Simulation summary

Compound  Symmetry  Theory  Result
tetragonal CaRhZnSi2  I-4m2, No. 119  DFT-r2SCAN  max. NQR freq. (Zn) 0.299 MHz; V_zz(Si) -1.35 ×10²¹ V/m²; Si-site field-gradient asymmetry parameter 0.22
Cs2SrGeBr6  Fm-3m  r2SCAN+rVV10  max. NQR freq. (Br) 58.1 MHz
triclinic CsHg2MnBr8  P-1, No. 2  r2SCAN+U+rVV10  max. NQR freq. (Mn) 1.10 MHz
tetragonal Ta2RhPt  P4/mmm, No. 123  DFT-r2SCAN  max. NQR freq. (Ta) 40.8 MHz; V_zz(Rh) -2.61 ×10²¹ V/m²; Rh-site field-gradient asymmetry parameter 0.00
cubic Ra2YBiO6  Fm-3m, No. 225  DFT-r2SCAN  max. NQR freq. (O) 1.54 MHz